PBEsol+DMFT run on tetragonal vanadium nickel selenide VNi3Se4 (#111), +2% equibiaxial strain in (001) finished: largest lasting moment of a d shell in the paramagnet = 0.252 μB, largest instantaneous moment of a d shell = 1.890 μB, mass enhancement of the quasiparticles = 1.617
r²SCAN run on rhombohedral La2Cu2Zn15 intermetallic (#166) finished: field gradient Vzz (La) = -2.05 ×10²¹ V/m², field gradient's asymmetry (La) = 0.00, quadrupole coupling size (La) = 10.2 MHz, highest NQR line (La) = 2.19 MHz, field gradient Vzz (Cu) = -1.35 ×10²¹ V/m², field gradient's asymmetry (Cu) = 0.00
r²SCAN run on monoclinic scandium tin telluride Sc2SnTe4 (#12) finished: energy of formation = -1.07 eV/atom
r²SCAN+SOC run on orthorhombic strontium indium phosphide Sr3InP3 (#62) (remark: The undoped crystal's own electrons and holes change the coefficient by 10 μV/K or more up to 10¹⁸ per cm³ at 900 K, and the second set's often at heavier doping and lower temperature too. Those values hang on the gap, and on giving electrons and holes the same relaxation time. r2SCAN usually makes a gap too narrow. HSE06 gives these bands a gap of 1.42 eV) finished: undoped Seebeck coefficient (a, 600 K) = -567 μV/K, undoped Seebeck coefficient (a, 900 K) = -467 μV/K, undoped Seebeck coefficient (b, 600 K) = -567 μV/K, undoped Seebeck coefficient (b, 900 K) = -492 μV/K, undoped Seebeck coefficient (c, 600 K) = 311 μV/K